compound  symmetry  system  expt.  functional  remark  result
ordered SnSe1.5S0.5  Pmn21  -  -  r2SCAN+rVV10  -  energy above the convex hull 7 meV per atom; cohesive energy of the solid 3.47 eV/atom; calculated density 5.47 g/cm3; heat of formation with spin-orbit effects included -0.451 eV/atom
pyrite-type MgTe2  -  -  -  r2SCAN0  without LO-TO splitting  highest optical phonon frequency at Γ 220 cm⁻¹
Al3AuFe2  P4/mmm  -  -  r2SCAN meta-GGA  With all its spins parallel, the crystal lies 40 meV per spin above this order in r2SCAN, which is far less than in the model. So its spins don't follow the model, and none of these values can be relied on  AFM–PM transition temperature TN 690 K; mean-field estimate of the ordering temperature 990 K; Weiss constant θ -855 K; magnon bandwidth 425 meV; maximum magnon velocity v_max 120 km/s
hexagonal MnYO3  P63cm  -  MnYO3 (hexagonal, P63cm): saturation moment per atom = 0.04 μB (in a saturating field, average per Mn over oxygen-deficient strained film on Al2O3 with coexisting ferromagnetic and antiferromagnetic regions, SQUID magnetometry)  revPBE+D3  in its own antiferromagnetic order  magnetic moment per atom 0.00 μ_B/atom
ordered Ba0.5Sr0.5SO4  R-3  at 5 GPa  -  DFT (PBEsol)  -  atomic volume 13.2 Å³ per atom
glassy O-Y (40 at.% Y, balance O)  -  interstitial Ag atom, avg. over sites  -  HSE06 hybrid DFT  this method missed its lab check; a learned potential made the glass  E_vert(0→-1) referenced to the valence band maximum 4.52 eV; unrelaxed charge transition level, energy below E_CBM, 0 → -1 in the 0 geometry 0.63 eV; E_vert(-1→0) referenced to the valence band maximum 2.49 eV; unrelaxed charge transition level, energy below E_CBM, -1 → 0 in the -1 geometry 2.67 eV
ZnBeS2  P-4m2  -  -  DFT (PBEsol)  -  formation enthalpy -0.94 eV/atom
ordered Sc0.625In0.375N  Pmmm  -  -  DFT (PBEsol)  -  frequency of the lowest Γ-point optical mode (negative values denote imaginary frequencies) 103.0 cm⁻¹
Ta2MoSi2  P4/mbm  -  -  r2SCAN meta-GGA  -  real part of the dielectric function at 633 nm 0.39; imaginary part of the dielectric function at 633 nm 20
ReNCl4  I4  -  -  HSE06 with spin–orbit coupling  -  intrinsic σ/τ along the a axis at 900 K 0.00014 ×10¹⁸ per Ω m s; c-axis electrical conductivity per relaxation time σ/τ of the undoped material at 900 K 4.6e-05 ×10¹⁸ per Ω m s
AlW5  P4/mmm  -  -  PET-OMat-S (machine-learned potential)  -  frequency of the lowest Γ-point optical mode (negative values denote imaginary frequencies) 83.92 cm⁻¹
FeLaSr2O6  Fm-3m  -  -  vdW-DF2  not the ground state; doubtful: the gap is so narrow that the bands may be inverted  hole effective mass mh* harmonically averaged over directions 1.789 m_e
K3NpP2O8  P21/m  -  -  r2SCAN+U  -  depth of the other spin channel's band edge below the valence band maximum 2.43 eV; opposite-spin conduction band edge above the CBM 0.59 eV
SnMnCa  P4/nmm  -  -  r2SCAN meta-GGA  -  energy above the convex hull 0.0 meV per atom; cohesive energy of the solid 3.40 eV/atom; calculated density 4.71 g/cm3; heat of formation with spin-orbit effects included -0.544 eV/atom
NbCeRbO5  C2/c  -  -  r2SCAN with spin–orbit coupling  -  valence-band spin splitting Δv 0.00 meV; spin-splitting coefficient αVB 0.00 eV Å; spin-orbit-induced spin splitting in the conduction band 0.00 meV; conduction band spin splitting parameter αc 0.00 eV Å
CmAsO3  P21/m  -  -  r2SCAN meta-GGA  -  effective mass of holes at 2° to the a-axis 0.85 m_e; hole effective mass at 2° from the c* axis 2.4 m_e; hole effective mass along b 16 m_e